[LDA] MoP in P-6m2, +1.5% uniaxial strain along [1-100], other dimensions held: density of states within about 0.2 eV of the Fermi level = 0.403 states/eV per atom, mean Fermi velocity = 6.066 10⁵ m/s, Drude plasma energy (mean over directions) = 5.485 eV, resistivity times mean free path, ρλ (mean over directions) = 10.96 10⁻¹⁶ Ω m², energy relative to the unstrained cell = 3.716 meV/atom, uniaxial stress, positive in tension = 5.546 GPa
[PBEsol] GeSi3 in Cm, under uniaxial strain of -1.5% in the [100] direction (remark: doubtful: the gap is so narrow that the bands may be inverted): mean electron effective mass = 0.27 electron masses
[r²SCAN] Hf3B4As in P-6m2: net magnetic moment = 0.00 μB per atom
[r²SCAN] NaNCO in R3m: lattice constant a = 3.561 Å, lattice constant c = 15.07 Å, density = 1.956 g/cm³, mean distance to the nearest neighbour = 1.504 Å, shortest distance from N to its first shell of neighbours = 1.186 Å, longest distance from N to its first shell of neighbours = 1.186 Å [observed: a = 3.576, c = 15.1 Å, density = 1.937 g/cm³ (F5_1 type)]
[LDA] rutile-type SiO2, shear strain of +1.2% between the [100] and [001] directions: energy relative to the unstrained cell = 0.875 meV/atom, shear stress = 3.022 GPa
[r2SCAN+rVV10] AuOCl in P2_1/c (remark: without LO-TO splitting): highest zone-center phonon frequency = 635 cm⁻¹
[PBEsol] NiAs-type TiAs (remark: without LO-TO splitting): highest zone-center phonon frequency = 283 cm⁻¹
[r²SCAN] BaSrCu4As4 in P4mm: width of the hyperbolic range of photon energy = 0.24 eV, chroma C* = 12, lightness L* = 61, redness a* = 4, yellowness b* = -11, least plasma energy over polarisations = 2.27 eV
[r²SCAN] ScMgGa in P-62m: density = 3.87 g/cm³, energy above competing phases = 1 meV/atom, cohesive energy = 3.33 eV/atom, states at Fermi level = 0.15 per eV per atom
[r²SCAN] MgZnSe2 in I-42d: formation energy = -1.15 eV per atom
[PBEsol] 3C-SiC in F-43m, +3.6% shear strain between [001] and [110]: lowest optical phonon at the zone centre (negative if imaginary) = 765.9 cm⁻¹
[r2SCAN+U] MnFeO2 in Fdd2: net magnetic moment = 0.00 μB per atom
[r²SCAN] MnIr in I41/amd: density = 14.91 g/cm³, energy above competing phases = 101 meV/atom, cohesive energy = 5.55 eV/atom, states at Fermi level = 0.49 per eV per atom
[r²SCAN] Li4Pt5O12 in P2/m: volume = 10.9 Å³ per atom
[r2SCAN+rVV10] LiPdAuZn in I4/mmm: density = 11.09 g/cm³, cohesive energy = 3.38 eV/atom, states at Fermi level = 0.24 per eV per atom
[r²SCAN] SrInSi in P63/mmc: theoretical band gap = 0.00 eV